Simulation summary

Na2CaZn2Se4 (C2/m) / r2SCAN+rVV10 shifted to the HSE06 gap / refractive index extrapolated to infinite wavelength: 2.26 / ε_inf: 5.10 / 589 nm refractive index: 2.39 / birefringence in the long-wavelength limit: 0.047 / Δn(589 nm): 0.059 / direct optical absorption onset E_onset at 1 μm⁻¹: 2.81 eV
amorphous Te-Se-In (33 at.% Se and 10 at.% In, balance Te) / r2SCAN with HSE06's shift (remark: a learned potential made the glass) / n (λ = 1550 nm): 4.377
C13H11ClCuN3 (Cmc21), self-trapped hole / r2SCAN+rVV10 / stabilisation energy of the self-trapped state: 0.19 eV / trap level above the valence band edge: 0.53 eV / strain energy of the distorted lattice: 0.34 eV
Ba2CeYTi2N6 (P-1) / r²SCAN / mass density: 5.58 g/cm³ / energy above the lowest-energy combination of other phases: 26 meV per atom / cohesive energy per atom: 5.79 eV atom⁻¹
SrLaPd4 (F-43m) / r²SCAN / electric field gradient V_zz at Sr: 0.00 ×10²¹ V/m² / electric field gradient V_zz at La: 0.00 ×10²¹ V/m² / electric field gradient V_zz at Pd: -12.0 ×10²¹ V/m² / EFG asymmetry parameter η at the Pd site: 0.00 / Pd NQCC (absolute value): 192 MHz / highest Pd NQR frequency: 57.5 MHz
Fe3NiRh2 (Cmmm) / r2SCAN + spin-orbit coupling / orbital moment of Ni for a-axis magnetisation: 0.045 Bohr magnetons / Ni orbital moment for magnetization along the c axis: 0.059 Bohr magnetons
Pb3SnS3Te (Amm2) / SCAN+rVV10 (remark: doubtful: it includes the strain energy of another functional's geometry) / formation energy per atom: -0.48 eV atom⁻¹
InGaZnO4 (P2/m), N on O's site next to a vacancy of Zn, an ordered alloy / HSE06 (remark: the host may rearrange around N_O–v_Zn(+5); N_O–v_Zn(+5) may not be converged; N_O–v_Zn(+3) can rearrange into a lower defect; the host may rearrange around N_O–v_Zn(+3); N_O–v_Zn can rearrange into a lower defect) / trap level E_t − E_v (5+/3+): 0.47 eV / trap depth E_c − E_t (5+/3+): 2.51 eV
C7H5N3O2 (P-1) / r2SCAN+rVV10 / formation energy per atom: -0.13 eV atom⁻¹
PtAuCl4 (P-1) / HSE06 / size of the largest magnetic moment inside any gold atomic sphere: 0.45 Bohr magnetons / size of the largest magnetic moment inside any chlorine atomic sphere: 0.10 Bohr magnetons
KMnF4·H2O (C2/c) / r2SCAN+U / hole effective mass along a direction 5° from [101]: 10 m0
Rb2PbHf3O8 (R3m) / HSE06 / computed smallest direct gap: 4.95 eV / computed E_g^SOC: 4.70 eV / computed minimum direct band gap with spin-orbit coupling: 4.72 eV
CaTiTaIr2 (I-4m2) / r²SCAN / reflectance at 450 nm: 42 % / reflectance at 550 nm: 42 % / reflectance at 633 nm: 41 % / reflectance at 650 nm: 42 %
Ag2ZnGeSe4 (I-4), F on the Se site / HSE06 / trap level E_t − E_v (1+/1-): 1.13 eV / trap depth E_c − E_t (1+/1-): 0.12 eV
HfTiCu4 (Cmmm) / r²SCAN (remark: metallic, and in good metals electrons carry most of the heat) / B/G ratio: 3.94 / v_l: 4.58 km/s / shear-wave speed c_s: 2.00 km/s / average acoustic velocity: 2.25 km/s / Debye temperature T_D: 278 K / κ_L,min: 0.82 W/m-K
Ca2Pd3ZnSi4 (P-4m2) / r²SCAN / ω_p: 5.34 eV / Fermi velocity v_F (rms): 7.21 ×10⁵ m/s / ρ_0 × λ: 12.9 ×10⁻¹⁶ Ω m² / minimum plasma frequency: 4.13 eV / largest intraband plasma frequency: 5.86 eV / ρλ product along the best axis: 10.8 ×10⁻¹⁶ Ω m²